DFT results

HSE06+SOC predicts that holes in dolomite-type barium titanium borate has a peak thermoelectric power factor per relaxation time at room temperature of 9.1 ×10¹⁰ W/(m K² s), a peak thermoelectric power factor per relaxation time at 600 K of 20 ×10¹⁰ W/(m K² s) and a peak thermoelectric power factor per relaxation time at 900 K of 30 ×10¹⁰ W/(m K² s).

r2SCAN+SOC predicts that holes in tetragonal Ti4CaO9 (No. 85) has a peak thermoelectric power factor per relaxation time at room temperature of 18 ×10¹⁰ W/(m K² s) and a peak thermoelectric power factor per relaxation time at 900 K of 20 ×10¹⁰ W/(m K² s).

r2SCAN+SOC gives holes in orthorhombic ZrCdRbF7 (No. 63) (remark: The holes are so heavy that they may hop rather than move in bands, which the calculation assumes) a peak thermoelectric power factor per relaxation time at room temperature of 4.6 ×10¹⁰ W/(m K² s), a peak thermoelectric power factor per relaxation time at 600 K of 2.9 ×10¹⁰ W/(m K² s) and a peak thermoelectric power factor per relaxation time at 900 K of 2.3 ×10¹⁰ W/(m K² s).

HSE06+SOC gives electrons in triclinic C26H32N4O8Zn (No. 2) a peak thermoelectric power factor per relaxation time at room temperature of 7.2 ×10¹⁰ W/(m K² s), a peak thermoelectric power factor per relaxation time at 600 K of 11 ×10¹⁰ W/(m K² s) and a peak thermoelectric power factor per relaxation time at 900 K of 11 ×10¹⁰ W/(m K² s).

HSE06+SOC gives holes in cubic ZnCd3Se4 (No. 215) a peak thermoelectric power factor per relaxation time at room temperature of 6.9 ×10¹⁰ W/(m K² s), a peak thermoelectric power factor per relaxation time at 600 K of 24 ×10¹⁰ W/(m K² s) and a peak thermoelectric power factor per relaxation time at 900 K of 50 ×10¹⁰ W/(m K² s).

HSE06+SOC gives holes in tetragonal gallium vanadate (No. 82) (remark: The holes are so heavy that they may hop rather than move in bands, which the calculation assumes) a peak thermoelectric power factor per relaxation time at room temperature of 20 ×10¹⁰ W/(m K² s), a peak thermoelectric power factor per relaxation time at 600 K of 22 ×10¹⁰ W/(m K² s) and a peak thermoelectric power factor per relaxation time at 900 K of 20 ×10¹⁰ W/(m K² s).

HSE06+SOC predicts that electrons in rhombohedral YKO2 (No. 166) has a peak thermoelectric power factor per relaxation time at room temperature of 12 ×10¹⁰ W/(m K² s), a peak thermoelectric power factor per relaxation time at 600 K of 35 ×10¹⁰ W/(m K² s) and a peak thermoelectric power factor per relaxation time at 900 K of 66 ×10¹⁰ W/(m K² s).

HSE06+SOC gives electrons in orthorhombic BeZn2O3 (No. 44) a peak thermoelectric power factor per relaxation time at room temperature of 2.4 ×10¹⁰ W/(m K² s), a peak thermoelectric power factor per relaxation time at 600 K of 6.6 ×10¹⁰ W/(m K² s) and a peak thermoelectric power factor per relaxation time at 900 K of 12 ×10¹⁰ W/(m K² s).

HSE06+SOC gives electrons in alpha-beryllium hydride a peak thermoelectric power factor per relaxation time at room temperature for a thermopower magnitude of 100 μV/K or more of 5.5 ×10¹⁰ W/(m K² s) and a peak thermoelectric power factor per relaxation time at 600 K for a thermopower magnitude of 100 μV/K or more of 22 ×10¹⁰ W/(m K² s).

HSE06+SOC gives electrons in trigonal zirconium tungstate (No. 164) a peak thermoelectric power factor per relaxation time at room temperature of 9.4 ×10¹⁰ W/(m K² s), a peak thermoelectric power factor per relaxation time at 600 K of 28 ×10¹⁰ W/(m K² s) and a peak thermoelectric power factor per relaxation time at 900 K of 46 ×10¹⁰ W/(m K² s).

HSE06+SOC gives holes in monoclinic SnNS (No. 14) a peak thermoelectric power factor per relaxation time at room temperature of 25 ×10¹⁰ W/(m K² s), a peak thermoelectric power factor per relaxation time at 600 K of 47 ×10¹⁰ W/(m K² s) and a peak thermoelectric power factor per relaxation time at 900 K of 66 ×10¹⁰ W/(m K² s).

HSE06+SOC gives holes in monoclinic BiAs3S6 (No. 11) a peak thermoelectric power factor per relaxation time at room temperature of 10 ×10¹⁰ W/(m K² s), a peak thermoelectric power factor per relaxation time at 600 K of 16 ×10¹⁰ W/(m K² s) and a peak thermoelectric power factor per relaxation time at 900 K of 22 ×10¹⁰ W/(m K² s).